First-principles data

r2SCAN predicts that ZrNiAl [P-62m] has a bulk modulus of 148 GPa.
r2SCAN gives S2 Se1 Y3 [Immm] an electron occupation of the 4d subshell per yttrium atom of 2.2, an electron occupation of the 4p subshell per selenium atom of 4.6, a centre of gravity of the occupied Se 4p states with respect to the Fermi energy of -5.23 eV, an electron occupation of the 3p subshell per sulfur atom of 4.6 and a centre of gravity of the occupied S 3p states with respect to the Fermi energy of -5.62 eV.